[r2SCAN] Si0.5Al0.33Y0.17O1.75 glass (remark: a learned potential made the glass): static dielectric constant = 7.17
[r2SCAN] Ga0.49Zn0.29In0.22O1.355 glass (remark: a learned potential made the glass): static dielectric constant = 13.4
[r2SCAN] La0.49Ti0.45Ta0.06O1.785 glass (remark: a learned potential made the glass): static dielectric constant = 24.0
[r2SCAN] Sn0.44In0.23Zn0.22Ga0.11O1.61 glass (remark: a learned potential made the glass): static dielectric constant = 15.579
[r2SCAN] amorphous Al53Si39B8 oxynitride with 34% N (remark: a learned potential made the glass): static dielectric constant = 7.75
[r2SCAN] amorphous Si94Al6 oxynitride with 85% N (remark: a learned potential made the glass): static dielectric constant = 7.612
[r2SCAN] Ge11Se89 glass (remark: a learned potential made the glass): static dielectric constant = 7.351
[r2SCAN] Ge36Se34Te30 glass (remark: a learned potential made the glass): static dielectric constant = 17.7
[r2SCAN] amorphous Hf86Mg14 oxide (remark: a learned potential made the glass): static dielectric constant = 18.541
[r2SCAN] amorphous Ta51Nb49 oxide (remark: a learned potential made the glass): static dielectric constant = 21.874